First-principles data

Task: estimate the HSE06 + SOC result for p-type transport in NiPt2Se6 (C2/m, monoclinic).
Answer: peak relaxation-time-normalized power factor at 300 K 7.3 ×10¹⁰ W/(m K² s), peak relaxation-time-normalized power factor at 600 K 12 ×10¹⁰ W/(m K² s) and peak relaxation-time-normalized power factor at 900 K 16 ×10¹⁰ W/(m K² s)

Task: estimate the r2SCAN + SOC result for conduction electrons in ScInSnF6 (P3m1, trigonal).
Answer: peak relaxation-time-normalized power factor at 300 K 12 ×10¹⁰ W/(m K² s), peak relaxation-time-normalized power factor at 600 K 29 ×10¹⁰ W/(m K² s) and peak relaxation-time-normalized power factor at 900 K 37 ×10¹⁰ W/(m K² s)